DFT results

Crystal; Space group; Functional; Result
SrCu2SiSe4; Ama2; PBE; "cell volume 837.8 Å³; number of formula units Z 4"
AgSn3; R-3m; PBEsol; cell volume V (hexagonal axes, Z = 3) 301.6 Å³
KSrCO3F; P-6m2; r2SCAN; "unit cell volume (Z = 1) 112.3 Å³; volume per atom 16.04 Å³"
trigonal ordered PbS0.75Se0.25Te; No. 156; r2SCAN+rVV10; unit cell volume (12 atoms) 359.6 Å³
hexagonal Au6CSi2; No. 189; PBEsol; cell volume (Z = 1) 146.3 Å³
monoclinic BaCo3(P2O7)2; No. 14; r2SCAN+U; "cell volume V 532.0 Å³; number of atoms in the cell 44; volume per atom 12.09 Å³"
monoclinic Ir4Ge3; No. 11; r2SCAN; unit cell volume (Z = 10) 1089 Å³
cubic AlGa3P4; No. 215; PET-OMat-S (machine-learned potential); "unit-cell volume 167.0 Å³; number of formula units Z 1"
orthorhombic LaNbS4; No. 52; r2SCAN+rVV10; "volume of the conventional unit cell (24 atoms) 560.2 Å³; volume per atom 23.34 Å³"
rhombohedral Al2NAs; No. 160; revPBE+D3(BJ); "conventional cell volume (hexagonal axes, Z = 3) 184.4 Å³; volume per atom 15.37 Å³"
sulvanite copper niobium selenide; -; PBEsol; "volume of the unit cell 174.6 Å³; number of atoms in the cell 8"
CaGeO3; Cmcm; rigid-ion Morse (force field); cell volume (Z = 4) 210.8 Å³
Ca4SOF4; C2/m; SevenNet-0 (machine-learned potential); "unit cell volume 319.1 Å³; number of atoms in the cell 20"
trigonal CsFeCrO4; No. 159; PBE; "unit cell volume (14 atoms) 263.6 Å³; volume per atom 18.83 Å³"
monoclinic In6Te2SeS3; No. 8; PBE+D3(BJ); "conventional cell volume 714.0 Å³; number of formula units Z 2; volume per atom 29.75 Å³"
cubic B4AsP3; No. 215; PBEsol; cell volume V (8 atoms) 96.36 Å³
tetragonal AgCuZnGeTe4; No. 82; SOGGA; "unit cell volume 444.0 Å³; number of formula units Z 2"
ordered Hf0.5Zr0.5O2; No. 4; r2SCAN; "unit cell volume (12 atoms) 135.1 Å³; volume per atom 11.26 Å³"
triclinic Pd13Al2; No. 2; r2SCAN; "volume of the conventional unit cell (Z = 1) 220.8 Å³; volume per atom 14.72 Å³"
orthorhombic Al5Sb3Se3; No. 25; SevenNet-l3i5 (machine-learned potential); "volume of the conventional unit cell 323.8 Å³; number of formula units Z 1"
cubic Sc6Ru7Al16; No. 225; PBEsol; unit cell volume (Z = 4) 1848 Å³
tetragonal Sm2CoGa8; No. 123; PBE; "unit cell volume 207.2 Å³; number of formula units Z 1; volume per atom 18.84 Å³"
1T-NiTe2; P-3m1; PBEsol; cell volume (Z = 1) 65.36 Å³
Y4CuPSe2; P2/m; r2SCAN; "unit cell volume 188.2 Å³; number of atoms in the cell 8; volume per atom 23.53 Å³"